EuFe2As2 (I4/mmm) by r2SCAN+U -> Θ_CW -169 K